RuGe2 (C2/m) was studied in r2SCAN+DMFT at 600 K with a fixed double counting, where its magnetic-ion share of the DMFT DOS at the gap edge where that share is smaller (0 if gapless or if a wide band sets the gap) equals 0.00 %.

Within r2SCAN with HSE06 band edges, O on P's site in Ag2P3 (C2/m) (site 4i at 0.32 0 0.03) is found to have a number of unpaired electrons per defect of charge +1 of 0.00, a number of unpaired electrons per defect of charge 0 of 1 and a number of unpaired electrons per defect of charge -1 of 0.00.

A random alloy of ZnSn0.625Si0.375P2 (I-42d) was studied in DFT-r2SCAN, where its alloy formation energy relative to the end members equals 16.5 meV atom⁻¹, its enthalpic interaction parameter equals 0.282 eV per shared site, its mass per unit volume equals 4.16 g/cc and its excess volume relative to Vegard's law equals 0.0 %.

hexagonal BN(0001) covered by hexagonal PtSn(10-11) was studied in r2SCAN+rVV10 with HSE06 band edges (remark: this method failed a lab check: a barrier's change between two metals on one substrate), where its Φ_Bn equals 2.80 eV and its Φ_Bp equals 2.71 eV.

Within DFT-HSE06, Ba₂FeMnO₁₂Sr₂TaW (Cc, monoclinic) is found to have a calculated E_gap of 1.72 eV.

barium iodate (Cc, monoclinic) was studied in r2SCAN+rVV10, where its volume per atom equals 16.6 A^3/atom.

Within r2SCAN+rVV10, As₄PtSe₈Tl₂(010) (P-1, triclinic) is found to have a surface energy γ of 0.33 J m-2.

Within TPSS, a 2D form of At₂Pb (2L, θ = 180°, At aligned over a deeper At atom) is found to have a calculated E_gap of 1.96 eV.

Within r2SCAN+rVV10, Ba₂FHI₂ (P-4m2, tetragonal) is found to have an average Ba vibrational frequency ω_av of 90 cm^-1, an average H vibrational frequency ω_av of 774 cm^-1, an average I vibrational frequency ω_av of 73 cm^-1 and an average F vibrational frequency ω_av of 209 cm^-1.

CH₆BF₄N₃ (R3m, rhombohedral) (at 2 GPa) was studied in PBEsol+D3(BJ), where its directionally averaged hole effective mass (harmonic mean) equals 3.132 m₀.

Within DFT-r2SCAN, B₄C₄Hf₇ (Immm, orthorhombic) is found to have an average atomic basin volume of hafnium from Bader analysis of 11.9 Å^3, an average atomic basin volume of boron from Bader analysis of 10.8 Å^3 and an average atomic basin volume of carbon from Bader analysis of 14.1 Å^3.

Within DFT-r2SCAN, Cu₂Te₃Ti (Imm2, orthorhombic) is found to have a lowest optical phonon frequency at Γ (imaginary shown as negative) of 42.42 cm^-1.

CoF₅La (C2/c, monoclinic) was studied in r2SCAN+U, where its magnetic transition temperature from mean-field theory (MFT) equals 37 K and its θ_CW equals -38 K.

Within DFT-PBEsol, Mg(Co) (site 1 of 2) in Ca₃Co₂O₆ (R-3c, rhombohedral) (1 out of 8) is found to have a DOS within ~0.4 eV of E_F of 0.440 states/eV per atom, a spin polarization near the Fermi level of -60.59 %, a net μ_spin per cell of 12.99 μ_B and a highest spin magnetic moment among all atomic sites of 2.750 μ_B.

Within r2SCAN+rVV10, NdRb₃S₆Y₂ (C2/m, monoclinic) is found to have a hole effective mass along the b axis of 0.66 m₀, a hole effective mass along the a axis of 0.66 m₀ and a hole effective mass perpendicular to the ab plane of 4.2 m₀.

Within PBEsol+D3(BJ), Ge(Ga) in hexagonal gallium monosulfide (1 out of 16) (remark: doubtful: it includes the strain energy of another functional's geometry) is found to have an energy of substitution of 1.78 eV.

a trigonal MgAl₂C₂(10-11)/cubic SiGe(110) stack was studied in r2SCAN+rVV10 with HSE06 band edges, where its VBM of MgAl₂C₂ relative to SiGe equals -0.36 eV and its CBM of MgAl₂C₂ relative to SiGe equals 1.16 eV.

Within r2SCAN+rVV10, Tl3Ce2BiSe6 (C2/m) is found to have an average atomic basin volume of thallium from Bader analysis of 31.3 Å^3, an average atomic basin volume of cerium from Bader analysis of 21.5 Å^3, an average atomic basin volume of bismuth from Bader analysis of 24.1 Å^3 and an average atomic basin volume of selenium from Bader analysis of 34.2 Å^3.

HfMnSi₂Zr (C2/m, monoclinic) was studied in DFT-r2SCAN, where its normalized volume derivative of the magnetic moment, (V/M)(dM/dV) equals 1.89 and its bulk modulus of elasticity equals 136 GPa.

FePd3Au (Cmcm) was studied in DFT-PBEsol, where its lowest optical phonon frequency at Γ (imaginary shown as negative) equals 78.16 cm^-1.

Within r2SCAN+rVV10, orthorhombic perovskite YScO₃(110) on monoclinic Ta₂O₅(100) is found to have a work of separation of 2.05 J m-2, a shortest nearest-neighbour distance across the interface of 1.98 Å and a dipole-induced potential shift at the interface of -1.17 eV.

Within r2SCAN+SOC, CdPbRb₂ (Cmcm, orthorhombic) is found to have a valence-band spin splitting of 0.00 meV, an α (VB spin splitting) of 0.00 eV Å, a spin-splitting energy ΔE (CB) of 0.00 meV and a conduction-band spin-splitting coefficient α of 0.00 eV Å.

Within HSEsol, IrSiTe (Pbca, orthorhombic) is found to have a calculated E_gap of 0.99 eV.

SSeTe₄Zr₃ (P3m1, trigonal) was studied in DFT-HSE06, where its calculated E_gap equals 0.00 eV.